First-principles data

Task: estimate the DFT-r2SCAN result for V2Fe4AlSi (space group R-3m) (no spin).
Answer: shear modulus 117 GPa and Young's modulus 306 GPa